Computed values

compound, symmetry, functional, remark, result
tetragonal Pt2Si(101) on a monoclinic As2Te3(001) substrate, -, r2SCAN+rVV10, this method failed a lab check: work of separation, work of separation W_sep 1.09 J/m^2
BaCrO3, #127, DFT (r2SCAN), not an altermagnet, current spin polarization along the optimal direction 0.00 %; largest altermagnetic band splitting 0.00 eV; avg. altermagnetic splitting ΔE_avg 0.000 eV
Na3BiS4, #121, DFT-PBEsol, -, conduction-band effective mass 0.55 m_e
ScAlO3, #63, hybrid DFT (HSE06), -, calculated direct band gap 4.89 eV
ScTiRuRh, #99, DFT (r2SCAN), -, interband ε_2 at 3 eV 19; interband ε_2 at 5 eV 12
Y3Rh9Sn3Si2, #189, HSE06 with spin–orbit coupling, -, thermoelectric power of the undoped crystal parallel to the a axis at 300 K 6 μV K⁻¹; thermoelectric power of the undoped crystal parallel to the a axis at 600 K 5 μV K⁻¹; thermoelectric power of the undoped crystal parallel to the a axis at 900 K 6 μV K⁻¹; Seebeck tensor component S_cc at 300 K without doping -8 μV K⁻¹; Seebeck tensor component S_cc at 600 K without doping -13 μV K⁻¹; Seebeck tensor component S_cc at 900 K without doping -16 μV K⁻¹
Cs4Os2OCl10, Pbca, r2SCAN+rVV10, -, ΔE_hull 12 meV atom⁻¹; crystal binding energy relative to isolated atoms 3.73 eV atom⁻¹; volumetric mass density 4.29 g/cm3; E_form (SOC) -1.597 eV atom⁻¹
LiAlPb2O6, #146, mBJ, -, calculated energy gap 1.90 eV